First-principles data

CoZrF6 [I4/m, #87]
functional: DFT-r2SCAN
unit cell volume: 253.9 Å³
number of formula units Z: 2

Fe13Ga3 [Amm2, #38]
functional: DFT-PBEsol
unit cell volume (Z = 2): 363.8 Å³

BaRuZnGe2 [I-4m2, #119]
functional: DFT-HSE06
unit cell volume: 216.5 Å³
number of formula units Z: 2
volume per atom: 21.65 Å³

WGeSi [P4mm, #99]
functional: MACE-MPA-0 (machine-learned potential)
unit cell volume (Z = 4): 172.5 Å³

HfZrSn2Se4Te4 [C2/m, #12]
functional: r²SCAN+D3(BJ)
unit cell volume: 680.8 Å³
number of formula units Z: 2

Ag5Pt5Sn2 [Pmmm, #47]
functional: DFT-PBEsol
unit cell volume (Z = 1): 198.9 Å³

ScAlO3 perovskite
functional: DFT-PBEsol
unit cell volume: 185.0 Å³
number of atoms in the cell: 20

Rb2SnF6 [P-3m1]
functional: r²SCAN0
unit cell volume: 149.3 Å³
number of atoms in the cell: 9

CaSnO3 [R-3]
functional: r²SCAN+rVV10
unit cell volume (hexagonal axes, Z = 6): 398.8 Å³
volume per atom: 13.29 Å³

TlMo3O8 [C2/m]
functional: r²SCAN+U
unit cell volume (Z = 2): 439.0 Å³

MgAg2SiSe4 [I-4, #82]
functional: WC
unit cell volume (16 atoms): 404.6 Å³
volume per atom: 25.29 Å³

AuAlS2 [P6_3/mmc, #194]
functional: PET-OMat-S (machine-learned potential)
unit cell volume (Z = 2): 159.1 Å³
volume per atom: 19.89 Å³

CsLaRhH5 [P4/nmm, #129]
functional: DFT-r2SCAN
unit cell volume: 267.8 Å³
number of formula units Z: 2
volume per atom: 16.74 Å³

W2Ga2BC [Amm2, #38]
functional: DFT-PBEsol
unit cell volume: 151.0 Å³
number of atoms in the cell: 12

NiFe2Se3 [Cmme, #67]
functional: r²SCAN+rVV10
unit cell volume: 477.8 Å³
number of atoms in the cell: 24
volume per atom: 19.91 Å³

MgScPdIn [F-43m, #216]
functional: DFT-HSE06
unit cell volume: 308.6 Å³
number of formula units Z: 4
volume per atom: 19.29 Å³

B2 LuPd
functional: r²SCAN+rVV10
unit cell volume (2 atoms): 39.26 Å³
volume per atom: 19.63 Å³

Sr2CdC3N6 [C2/m]
functional: DFT (LDA)
unit cell volume (24 atoms): 358.4 Å³
volume per atom: 14.93 Å³

Be6B2O9 [P1, #1]
functional: DFT-r2SCAN
unit cell volume (Z = 4): 470.6 Å³
volume per atom: 6.920 Å³

In5GaN6 [P31m, #157]
functional: GFN1-xTB (tight binding)
unit cell volume: 198.2 Å³
number of formula units Z: 1

Ge2InGaTe5 [P3m1, #156]
functional: rev-vdW-DF2
unit cell volume (Z = 1): 255.0 Å³

RbCdSbBr3Cl3 [P1]
functional: DFT-PBEsol
unit cell volume: 311.3 Å³
number of atoms in the cell: 9

Li5Mn3O8 [P2/m, #10]
functional: r²SCAN+U
unit cell volume (Z = 1): 136.0 Å³

YB3O6 [C2, #5]
functional: DFT-r2SCAN
unit cell volume (Z = 2): 236.8 Å³

RbLaO2 [R-3m]
functional: DFT (LDA)
unit cell volume (hexagonal axes, Z = 3): 224.0 Å³

BaCa2Mg6N6 [P-31m, #162]
functional: DFT-r2SCAN
unit cell volume (Z = 1): 211.5 Å³

Na9NTe3 [Pm-3m, #221]
functional: PBEsol+D3(BJ)
unit cell volume: 310.5 Å³
number of formula units Z: 1

TaRh2Ga [I4/mmm, #139]
functional: mBEEF
unit cell volume (8 atoms): 115.5 Å³

Bi2Te3 [P-3m1, #164]
functional: r²SCAN+rVV10
unit cell volume (Z = 1): 178.3 Å³

DyFe5B2 [Immm, #71]
functional: DFT-r2SCAN
unit cell volume (Z = 2): 187.5 Å³

Pd2Ni [I4/mmm, #139]
functional: DFT-r2SCAN
unit cell volume: 81.74 Å³
number of formula units Z: 2
volume per atom: 13.62 Å³

Mg14AlSb [P-6m2, #187]
functional: DFT-PBE
unit cell volume: 359.6 Å³
number of formula units Z: 1